{"formula": "AgCu4(PO4)3", "sg": "C2/c, no. 15", "xc": "r2SCAN meta-GGA", "cell volume [Å³]": 906.4, "number of formula units Z": 4}
{"formula": "cadmium pyroborate", "sg": "P-1, no. 2", "xc": "HSE06 hybrid DFT", "cell volume [Å³]": 212.8, "number of atoms in the cell": 18}
{"formula": "RbKTe", "sg": "P4/nmm, no. 129", "xc": "PBEsol+D3", "cell volume (6 atoms) [Å³]": 253.1}
{"formula": "ZnBe2S3", "sg": "P4_2/mnm, no. 136", "xc": "r²SCAN+rVV10", "cell volume (24 atoms) [Å³]": 398.2}